Simulation summary

Calculations on AgZn2GaSe4(001) [No. 121] with DFT-r2SCAN yield a surface energy γ of 0.46 J m-2.
With r²SCAN+rVV10 shifted to the HSE06 gap, we obtain for BaLaAuS3 [No. 63] a calculated absorption edge offset above Eg of 0.32 eV, an absorption threshold for vertical transitions at α = 10 μm⁻¹ of 3.35 eV, an absorption coefficient at 589 nm from direct transitions of 0.00 per μm and an ideal PCE at 0.5 μm absorber thickness (direct transitions only) of 6.1 %.
With r²SCAN + spin-orbit coupling, we obtain for electrons as charge carriers in SnP4 [No. 14] (remark: The undoped crystal's own electrons and holes change the coefficient by 10 μV/K or more up to 10²¹ per cm³ at 300 K, up to 10²¹ at 600 K and up to 10²¹ at 900 K, and the second set's often at heavier doping and lower temperature too. Those values hang on the overlap, and on giving electrons and holes the same relaxation time. r2SCAN can close a real gap. HSE06 gives these bands no gap) a peak thermoelectric power factor per relaxation time at room temperature of 13 ×10¹⁰ W/(m K² s), a peak thermoelectric power factor per relaxation time at 600 K of 25 ×10¹⁰ W/(m K² s) and a peak thermoelectric power factor per relaxation time at 900 K of 23 ×10¹⁰ W/(m K² s).
Calculations on half-Heusler VRuSb [F-43m] (compare: mixture) with RPBE yield a volume calculated with the RPBE functional of 18.71 Å³ per atom and an E_form (GGA-RPBE) of -0.215 eV atom⁻¹.
With r²SCAN+D4, we obtain for ordered In0.5Al0.5P0.5As0.5 [No. 156] (under +1.5% shear between [1-100] and [0001]) an average ε∞ of 8.890 and a n∞ (orientational average) of 2.982.
Calculations on MnIrPd6 [No. 225] with DFT-r2SCAN (remark: metallic, and in good metals electrons carry most of the heat) yield a ratio of bulk modulus to shear modulus of 2.78, a longitudinal sound velocity of 4.82 km s⁻¹, a vt of 2.38 km s⁻¹, an average speed of sound of 2.67 km s⁻¹, a T_Debye of 324 K and a lower limit of lattice thermal conductivity of 0.89 W/(m K).
With DFT-r2SCAN, we obtain for Ca2InN2 [No. 12] a K0 of 73 GPa.
Calculations on olivine-type Ca2GeS4 with r²SCAN+rVV10 yield an occupation n_4s per Ge atom of 1.2, a mean energy of the filled germanium 4s states measured from the valence band edge of -9.49 eV, an occupation n_4p per Ge atom of 2.2, an occupation n_3p per S atom of 5.0 and a mean energy of the filled sulfur 3p states measured from the valence band edge of -1.43 eV.